Computed values

NaSc2O3(OH) [P21/m, no. 11]
functional: DFT-r2SCAN
magnetic moment: 0.00 μB/atom